First-principles data

Formula & Symmetry & System & Method & Result \\
\hline
Mg$_{6}$ZrBi & #38 & - & r2SCAN & elastic tensor component C$_{44}$ 34.6 GPa; elastic tensor component C$_{55}$ 30.2 GPa; elastic tensor component C$_{66}$ 45.3 GPa \\
manganese metasilicate clinopyroxene & - & - & LAK & lattice parameter a 9.589 Å; lattice constant b 9.324 Å; lattice parameter c 5.365 Å; interaxial angle β 102.13 deg \\
Ti (0001)/Ir$_{2}$P (111) stack & - & - & r²SCAN+rVV10 & separation work 5.16 J m-2; smallest cross-interface atomic separation 2.32 Å; ΔΦ (film relative to the substrate) -0.409 eV \\
ZrNiIn$_{5}$ & #123 & - & r2SCAN & reflectance dip wavelength 610 nm; minimum reflectance of the dip 55 % \\
NbAsPCl13 & Cmc21 & - & r²SCAN+rVV10 & formation energy per atom -1.16 eV/atom \\
Nd2CuO4 & I4/mmm & at 4.5 GPa & PBEsol & magnetic moment 0.80 μB/atom \\
bismuth zinc titanate (Bi$_{2}$ZnTiO$_{6}$) & #8 & - & r²SCAN+rVV10 & incompressibility 81 GPa \\
Ba$_{3}$BP$_{3}$O$_{12}$ & #73 & - & r2SCAN & formation energy per atom -2.97 eV/atom \\
ErAuSn (110)/CdTe (110) stack & - & - & r²SCAN+rVV10 & separation work 1.55 J m-2; smallest cross-interface atomic separation 2.76 Å; interface dipole 0.02 eV \\
CaV$_{2}$(PO$_{4}$)$_{3}$ & #5 & - & r²SCAN+U & average second-order on-site IFC of Ca atoms 110 N/m; average second-order on-site IFC of V atoms 372 N/m; average second-order on-site IFC of P atoms 960 N/m; average second-order on-site IFC of O atoms 340 N/m \\
TiSeS & #11 & - & r²SCAN+rVV10 & density of states at the Fermi energy 0.080 per eV per atom \\
Ag2GaAl2 & P-3m1 & - & r2SCAN & V/N 16.7 Å³ per atom \\